{"compound": "MnNa2O8P2Sr", "space_group": "P-3m1", "method": "SevenNet-l3i5 (machine-learned potential)", "cell volume V [Å³]": 177.1, "number of atoms in the cell": 14}
{"compound": "HfS4W", "space_group": "Pc", "method": "PET-MAD-S 1.6 (machine-learned potential)", "unit cell volume (12 atoms) [Å³]": 226.5}
{"compound": "BCr8", "space_group": "P-4m2", "method": "DFT-r2SCAN", "unit-cell volume (72 atoms) [Å³]": 853.9}
{"compound": "ε-Ag3Sn", "method": "PET-OMat-S (machine-learned potential)", "unit cell volume [Å³]": 155.7, "number of atoms in the cell": 8}
{"compound": "Mg2NbNi3Sb3", "space_group": "Cc", "method": "DFT-r2SCAN", "conventional cell volume [Å³]": 649.4, "number of atoms in the cell": 36}
{"compound": "O2Sn", "space_group": "C2/m", "method": "DFT-HSE06", "unit cell volume [Å³]": 229.5, "number of formula units Z": 6}
{"compound": "CdPb3SeTe3", "space_group": "Amm2", "method": "GFN1-xTB (tight binding)", "remark": "doubtful: it relaxed to a cell whose proportions differ from the given one's by over 8%", "conventional cell volume (Z = 2) [Å³]": 462.1}
{"compound": "O3ScY", "space_group": "I4/mcm", "method": "DFT-r2SCAN", "volume of the unit cell [Å³]": 248.1, "number of atoms in the cell": 20}
{"compound": "Ga6MoNb", "space_group": "P4/mmm", "method": "DFT-r2SCAN", "conventional cell volume (Z = 1) [Å³]": 122.8}
{"compound": "Ba2ThTaO6", "space_group": "I4/m", "method": "DFT-r2SCAN", "conventional cell volume [Å³]": 321.6, "number of formula units Z": 2}
{"compound": "CrLaO6Re", "space_group": "F-43m", "method": "DFT-r2SCAN", "cell volume [Å³]": 446.4, "number of formula units Z": 4, "volume per atom [Å³]": 12.40}
{"compound": "Co3Pt5", "space_group": "P4/mmm", "method": "DFT-PBEsol", "cell volume V [Å³]": 107.7, "number of formula units Z": 1}